hexagonal titanium zinc silicide Ti6ZnSi (space group P-6m2, #187); PBEsol; cell volume V 122.5 Å³; number of formula units Z 1
orthorhombic ZrSi3O8 (space group Cmmm, #65); MACE-MPA-0 (machine-learned potential); cell volume V 221.6 Å³; number of formula units Z 2